Calculated properties

Q: What does r2SCAN+rVV10 give for Rb₂PbHBr₅ (Cmc2₁)?
A: The electrons per atom (filled shells, Rb 4p) is 6.0, the band centre from the valence band top (filled shells, Rb 4p) is -9.56 eV, the electrons per atom (filled shells, Pb 6s) is 2.0, the band centre from the valence band top (filled shells, Pb 6s) is -6.36 eV, the electrons per atom (filled shells, Pb 6p) is 1.4 and the electrons per atom (filled shells, H 1s) is 0.5.

Q: What does r2SCAN give for CuMnSnSe₄ (Imma)?
A: The electrons per atom (filled shells, Cu 3d) is 9.7, the band centre from the Fermi level (filled shells, Cu 3d) is -2.25 eV, the electrons per atom (filled shells, Mn 3d) is 5.3, the band centre from the Fermi level (filled shells, Mn 3d) is -3.51 eV, the electrons per atom (filled shells, Sn 5s) is 1.3 and the band centre from the Fermi level (filled shells, Sn 5s) is -8.19 eV.

Task: estimate the r2SCAN result for La5AgIn4 (P4/mmm).
Answer: electrons per atom (filled shells, La 5d) 2.2, band centre from the Fermi level (filled shells, La 5d) -1.69 eV, electrons per atom (filled shells, La 4f) 0.1, band centre from the Fermi level (filled shells, La 4f) -1.03 eV, electrons per atom (filled shells, Ag 4d) 9.7 and band centre from the Fermi level (filled shells, Ag 4d) -5.00 eV

Task: estimate the r2SCAN result for ordered La₃Mg₁.₅Zn₀.₅ (P2₁/m).
Answer: electrons per atom (filled shells, La 5d) 2.6, band centre from the Fermi level (filled shells, La 5d) -1.05 eV, electrons per atom (filled shells, La 4f) 0.1, band centre from the Fermi level (filled shells, La 4f) -0.64 eV, electrons per atom (filled shells, Zn 3d) 9.9 and band centre from the Fermi level (filled shells, Zn 3d) -7.10 eV

Q: What does r2SCAN give for Ag4Ga3 (R-3)?
A: The electrons per atom (filled shells, Ag 4d) is 9.8, the band centre from the Fermi level (filled shells, Ag 4d) is -5.45 eV, the electrons per atom (filled shells, Ga 4s) is 1.4, the band centre from the Fermi level (filled shells, Ga 4s) is -6.30 eV, the electrons per atom (filled shells, Ga 4p) is 2.3 and the band centre from the Fermi level (filled shells, Ga 4p) is -3.71 eV.

Task: estimate the r2SCAN+U+rVV10 result for Rb₃Mn₂Br₂Cl₅ (I4/mmm).
Answer: electrons per atom (filled shells, Rb 4p) 6.0, band centre from the valence band top (filled shells, Rb 4p) -9.15 eV, electrons per atom (filled shells, Mn 3d) 5.2, band centre from the valence band top (filled shells, Mn 3d) -2.65 eV, electrons per atom (filled shells, Br 4p) 5.7 and band centre from the valence band top (filled shells, Br 4p) -1.06 eV

Q: What does r2SCAN give for BaAgIn (Pnma)?
A: The electrons per atom (filled shells, Ba 5p) is 6.0, the band centre from the Fermi level (filled shells, Ba 5p) is -14.20 eV, the electrons per atom (filled shells, Ag 4d) is 9.8, the band centre from the Fermi level (filled shells, Ag 4d) is -5.05 eV, the electrons per atom (filled shells, In 5s) is 1.6 and the band centre from the Fermi level (filled shells, In 5s) is -5.38 eV.

Q: What does r2SCAN+U give for Na2Ti3Cl8 (C2/m)?
A: The electrons per atom (filled shells, Ti 3d) is 2.6, the band centre from the valence band top (filled shells, Ti 3d) is -1.37 eV, the electrons per atom (filled shells, Cl 3p) is 5.6 and the band centre from the valence band top (filled shells, Cl 3p) is -4.43 eV.

Q: What does r2SCAN give for TaMo₂B₂ (P4/mbm)?
A: The electrons per atom (filled shells, Ta 5d) is 3.8, the band centre from the Fermi level (filled shells, Ta 5d) is -3.46 eV, the electrons per atom (filled shells, Mo 4d) is 5.2, the band centre from the Fermi level (filled shells, Mo 4d) is -3.64 eV, the electrons per atom (filled shells, B 2p) is 2.5 and the band centre from the Fermi level (filled shells, B 2p) is -4.70 eV.

Q: What does r2SCAN+rVV10 give for Pt₃Te₈ (R3̄)?
A: The electrons per atom (filled shells, Pt 5d) is 8.9, the band centre from the Fermi level (filled shells, Pt 5d) is -4.19 eV, the electrons per atom (filled shells, Te 5s) is 1.9, the band centre from the Fermi level (filled shells, Te 5s) is -11.98 eV, the electrons per atom (filled shells, Te 5p) is 4.0 and the band centre from the Fermi level (filled shells, Te 5p) is -3.93 eV.

Q: What does r2SCAN+rVV10 give for C₂₀H₁₁Br₂NO₂ (P1̄)?
A: The electrons per atom (filled shells, C 2p) is 2.7, the band centre from the valence band top (filled shells, C 2p) is -5.13 eV, the electrons per atom (filled shells, H 1s) is 0.7, the band centre from the valence band top (filled shells, H 1s) is -5.96 eV, the electrons per atom (filled shells, O 2p) is 4.3 and the band centre from the valence band top (filled shells, O 2p) is -4.88 eV.

Q: What does r2SCAN give for TiNiPtGa (F4̄3m)?
A: The electrons per atom (filled shells, Ga 4s) is 1.2, the band centre from the Fermi level (filled shells, Ga 4s) is -7.87 eV, the electrons per atom (filled shells, Ga 4p) is 2.7 and the band centre from the Fermi level (filled shells, Ga 4p) is -4.15 eV.